DFT results

GdNbO4(010) (C2/c)/NdNbO4(010) (C2/c) heterojunction by r²SCAN+rVV10 with HSE06 band edges (remark: 4f levels left out) → VBO (GdNbO4 − NdNbO4) -0.139 eV, CBO (GdNbO4 − NdNbO4) -0.137 eV
Xe(100) (Fm-3m)/ScN(100) (Fm-3m) heterojunction by r²SCAN+rVV10 with HSE06 band edges → VBO (Xe − ScN) -4.25 eV, CBO (Xe − ScN) 1.80 eV
Ba3SiO5(110) (I4/mcm)/InGaSb2(100) (P-4m2) [zincblende (110)] heterojunction by r²SCAN+rVV10 with HSE06 band edges → VBO (Ba3SiO5 − InGaSb2) -2.59 eV, CBO (Ba3SiO5 − InGaSb2) 2.24 eV
F-43m TbNiSb(100) on I-42m Cu2CdSnTe4(001) by r²SCAN+rVV10 with HSE06 band edges (remark: 4f levels left out) → VBO (TbNiSb − Cu2CdSnTe4) 0.30 eV, CBO (TbNiSb − Cu2CdSnTe4) 0.24 eV
MgAl2Se4(0001) (R-3m)/MgF2(110) (P42/mnm) heterojunction by r²SCAN+rVV10 with HSE06 band edges → VBO (MgAl2Se4 − MgF2) 6.06 eV, CBO (MgAl2Se4 − MgF2) -1.61 eV
Si(100) (Fd-3m)/AlInP2(112) (P-4m2) [zincblende (110)] heterojunction, coincidence cell 4 by r²SCAN+rVV10 with HSE06 band edges → VBO (Si − AlInP2) 0.449 eV, CBO (Si − AlInP2) -0.622 eV
BN(0001) (P63/mmc)/CsO(011) (Immm) heterojunction by r²SCAN+rVV10 with HSE06 band edges → VBO (BN − CsO) -3.85 eV, CBO (BN − CsO) -1.56 eV
P63/mmc WS2(0001) on I-42m Cu2WS4(001) by r²SCAN+rVV10 with HSE06 band edges → VBO (WS2 − Cu2WS4) 0.880 eV, CBO (WS2 − Cu2WS4) 0.0824 eV
BeTe(110) (F-43m)/CaO(100) (Fm-3m) heterojunction by r²SCAN+rVV10 with HSE06 band edges → VBO (BeTe − CaO) 1.85 eV, CBO (BeTe − CaO) -1.08 eV
AlAs(100) (F-43m)/BeTe(100) (F-43m) heterojunction, coincidence cell 2 by r²SCAN+rVV10 with HSE06 band edges → VBO (AlAs − BeTe) -0.63 eV
SnS2(0001) (P-3m1)/Te2O5(001) (P21) heterojunction, coincidence cell 2 by r²SCAN+rVV10 with HSE06 band edges → VBO (SnS2 − Te2O5) 1.05 eV, CBO (SnS2 − Te2O5) -0.00406 eV
Immm CsO(010) on R-3c Ga2O3(0001) by r²SCAN+rVV10 with HSE06 band edges → VBO (CsO − Ga2O3) 2.87 eV, CBO (CsO − Ga2O3) 1.47 eV